DFT results

[r2SCAN] SrNi2Pt3 (space group P6/mmm): volume of the unit cell = 101.4 Å³, number of atoms in the cell = 6
[r2SCAN] CsF6NaSe (space group P312): volume of the unit cell (Z = 1) = 182.1 Å³, volume per atom = 20.23 Å³
[r2SCAN+rVV10] Ba2InIrN (space group P4/mmm): volume of the unit cell (Z = 1) = 132.7 Å³
[TPSS] As4Ga3In (space group P3m1): volume of the unit cell = 198.0 Å³, number of formula units Z = 1
[HSE12s] CrCs2Cu2Te4 (space group C2/m): volume of the unit cell (Z = 2) = 553.7 Å³
[PBEsol] strontium hexafluorotitanate (SrTiF6) (space group Fm-3m): volume of the unit cell = 625.3 Å³, number of formula units Z = 4
[AM05] Pd4RuSc5 (space group P4/mmm): volume of the unit cell = 171.2 Å³, number of atoms in the cell = 10, volume per atom = 17.12 Å³
[PET-OMAD-S (machine-learned potential)] CsRbTe (space group P4_2/mmc): volume of the unit cell (6 atoms) = 321.0 Å³, volume per atom = 53.49 Å³
[r2SCAN] SSe3Sn6Te2 (space group P3m1): volume of the unit cell (Z = 1) = 346.4 Å³, volume per atom = 28.87 Å³
[HSE06+D3] Be3Br2I4 (space group Pna2_1): volume of the unit cell (Z = 4) = 1096 Å³
[r2SCAN-L] In5NiY3 (space group P-62m): volume of the unit cell = 212.6 Å³, number of formula units Z = 1
[r2SCAN] Cu2S2SeSn (space group Cmc2_1): volume of the unit cell (24 atoms) = 504.0 Å³
[vdW-DF-C09] BaNa2S4Si (space group I-42m): volume of the unit cell = 385.5 Å³, number of formula units Z = 2, volume per atom = 24.10 Å³
[r2SCAN+U] TlMnZrF7 (space group Cmcm): volume of the unit cell (40 atoms) = 607.6 Å³
[PBEsol] HfZrNb2O8 (space group P2): volume of the unit cell (12 atoms) = 143.8 Å³
[optB88-vdW] ZrZnAl2 (space group P4/mmm): volume of the unit cell = 68.34 Å³, number of formula units Z = 1, volume per atom = 17.09 Å³
[r2SCAN] NiSbY (space group F-43m): volume of the unit cell (12 atoms) = 253.8 Å³, volume per atom = 21.15 Å³
[rev-vdW-DF2] W4STe7 (space group P3m1): volume of the unit cell = 292.7 Å³, number of formula units Z = 1
[PBEsol] TlGaTe2 (space group I4/mcm): volume of the unit cell = 468.8 Å³, number of atoms in the cell = 16
[MACE-MPA-0+D3(BJ) (machine-learned potential)] rock-salt MgS (space group Fm-3m): volume of the unit cell (Z = 4) = 136.0 Å³, volume per atom = 17.00 Å³
[PET-MAD-S 1.6 (machine-learned potential)] Pd3Se (space group Cmcm): volume of the unit cell (Z = 4) = 264.2 Å³
[GFN1-xTB (tight binding)] As3Ga4Sb (space group P-43m): volume of the unit cell (8 atoms) = 202.5 Å³
[MACE-MPA-0 (machine-learned potential)] L12 Pt3Zn (space group Pm-3m): volume of the unit cell = 60.56 Å³, number of atoms in the cell = 4
[r2SCAN+rVV10] Ca3MgSe4 (space group Cmmm): volume of the unit cell (16 atoms) = 390.4 Å³